Calculations on WMoS4 [#187] with PET-OMat-S+D3(BJ) (machine-learned potential) yield a unit-cell volume (6 atoms) of 105.3 Å³.
Calculations on FeCoNi6 [P4/mmm] with DFT-r2SCAN yield a unit cell volume of 86.05 Å³ and a number of atoms in the cell of 8.
Calculations on Y5CoSb3 [#193] with DFT-PBE yield a unit-cell volume of 460.3 Å³, a number of formula units Z of 2 and a volume per atom of 25.57 Å³.
With r²SCAN+rVV10, we obtain for AgCuCdSiS4 [#82] a unit-cell volume of 324.5 Å³ and a number of atoms in the cell of 16.
With DFT-r2SCAN, we obtain for BaLaCoSe4 [#107] a conventional cell volume of 363.2 Å³ and a number of formula units Z of 2.
With r²SCAN+rVV10, we obtain for Ca3Ge4S7 [#146] a unit cell volume (hexagonal axes) of 926.5 Å³ and a number of formula units Z of 3.
With DFT-r2SCAN, we obtain for IrInF6 [R-3m] a unit-cell volume (hexagonal axes) of 435.8 Å³ and a number of atoms in the cell of 24.
With r²SCAN+rVV10, we obtain for Sc2IrAg [Fm-3m] a unit cell volume of 284.2 Å³ and a number of formula units Z of 4.
Calculations on Ti12PtAl3 [#123] with DFT-r2SCAN yield a unit cell volume of 262.7 Å³, a number of atoms in the cell of 16 and a volume per atom of 16.42 Å³.
With PET-OMAD-S (machine-learned potential), we obtain for ZrNiSi4 [R-3m] a cell volume V (hexagonal axes) of 277.9 Å³, a number of atoms in the cell of 18 and a volume per atom of 15.44 Å³.
Calculations on SrBi2Se6 [#162] with DFT-PBEsol yield a volume of the unit cell (Z = 1) of 275.7 Å³ and a volume per atom of 30.64 Å³.
With DFT-PBEsol, we obtain for ZnHg3Te4 [#215] a unit cell volume of 261.8 Å³ and a number of formula units Z of 1.